First-principles data

Crystal & Symmetry & Theory & Result \\
\hline
Ac2CdO2S2 & P-4m2, #115 & r²SCAN & volume of the conventional unit cell (7 atoms) 156.0 Å³ \\
MgIr2Sn2 & P-3m1 & r²SCAN & volume of the conventional unit cell (Z = 1) 94.00 Å³ \\
TiTaWCo & F-43m, #216 & GGA-PBEsol & volume of the conventional unit cell 234.7 Å³; number of atoms in the cell 16 \\
Ga3PAs2 & I-4m2, #119 & SevenNet-l3i5 (machine-learned potential) & volume of the conventional unit cell (12 atoms) 271.7 Å³; volume per atom 22.64 Å³ \\
Ba4W3S7 & Fm-3m, #225 & r²SCAN & volume of the conventional unit cell (112 atoms) 2953 Å³ \\
α-SnSe & Pnma & r²SCAN+D4 & volume of the conventional unit cell 223.8 Å³; number of atoms in the cell 8; volume per atom 27.98 Å³ \\
H2Cl3 & Fdd2, #43 & r²SCAN+D3(BJ) & volume of the conventional unit cell (40 atoms) 734.7 Å³ \\
Hf2Ge & I4/mcm, #140 & MACE-MPA-0 (machine-learned potential) & volume of the conventional unit cell 232.3 Å³; number of atoms in the cell 12 \\
Ca3Y2GeS4 & Cm, #8 & r²SCAN & volume of the conventional unit cell (20 atoms) 468.4 Å³ \\
ScMgAgAu & F-43m, #216 & r²SCAN & volume of the conventional unit cell 296.5 Å³; number of atoms in the cell 16; volume per atom 18.53 Å³ \\
CoPt & Pm-3m, #221 & revTPSS & volume of the conventional unit cell 26.40 Å³; number of atoms in the cell 2 \\
WMo2STe3Se2 & Cm, #8 & rev-vdW-DF2 & volume of the conventional unit cell (Z = 2) 430.2 Å³ \\
Y2C electride & - & GGA-PBE & volume of the conventional unit cell (hexagonal axes) 207.3 Å³; number of formula units Z 3 \\
wurtzite BeO & P63mc & HSE06+D3 & volume of the conventional unit cell (4 atoms) 26.64 Å³ \\
HfTiO4 & I41/amd, #141 & PET-MAD-S 1.6 (machine-learned potential) & volume of the conventional unit cell (24 atoms) 291.5 Å³; volume per atom 12.15 Å³ \\
Ca3Ni4Si4 & Immm, #71 & r²SCAN & volume of the conventional unit cell 376.4 Å³; number of formula units Z 2 \\
Na3BSe3 & C2/c, #15 & LDA & volume of the conventional unit cell (28 atoms) 615.7 Å³ \\
Ba2HgTeO6 & R-3, #148 & r²SCAN & volume of the conventional unit cell (hexagonal axes, Z = 3) 456.0 Å³ \\
Sr2CdBi2 & Cmc21 & HISS & volume of the conventional unit cell 713.3 Å³; number of formula units Z 4; volume per atom 35.66 Å³ \\
GeHfSn2Si2N8 & Pm, #6 & PET-OMat-S (machine-learned potential) & volume of the conventional unit cell 196.2 Å³; number of formula units Z 1 \\
Ba2Sr3CaSi2O10 & Cmmm, #65 & HSE & volume of the conventional unit cell 1049 Å³; number of atoms in the cell 72; volume per atom 14.57 Å³ \\
TaW2Mo3 & P4/mmm, #123 & HSE & volume of the conventional unit cell (Z = 1) 95.46 Å³; volume per atom 15.91 Å³ \\
zinc-blende SnGe & - & GGA-PBE & volume of the conventional unit cell (8 atoms) 238.9 Å³ \\
Ga4PAs3 & Cm, #8 & PET-OMAD-S+D3(BJ) (machine-learned potential) & volume of the conventional unit cell 341.6 Å³; number of formula units Z 2; volume per atom 21.35 Å³ \\
Mn3Co4 & I4mm, #107 & r²SCAN & volume of the conventional unit cell 174.0 Å³; number of atoms in the cell 14; volume per atom 12.43 Å³ \\
Cd2Ti2P3Cl3 & C2/m, #12 & PET-OMat-S+D3(BJ) (machine-learned potential) & volume of the conventional unit cell (20 atoms) 409.3 Å³ \\
ZnBr2 & I41/acd & rVV10 & volume of the conventional unit cell 2797 Å³; number of formula units Z 32 \\
SnHfGeSiO8 & Imm2, #44 & GGA-PBEsol & volume of the conventional unit cell (24 atoms) 250.6 Å³; volume per atom 10.44 Å³ \\
NbMoTe & P4/nmm, #129 & r²SCAN+rVV10 & volume of the conventional unit cell (6 atoms) 124.4 Å³ \\
B2 TiPt & Pm-3m & r²SCAN+rVV10 & volume of the conventional unit cell (Z = 1) 31.28 Å³ \\
MoPtSe4 & Cmmm, #65 & GGA-PBE & volume of the conventional unit cell 268.3 Å³; number of formula units Z 2; volume per atom 22.36 Å³ \\
wurtzite ZnS & - & SevenNet-0 (machine-learned potential) & volume of the conventional unit cell 81.06 Å³; number of formula units Z 2 \\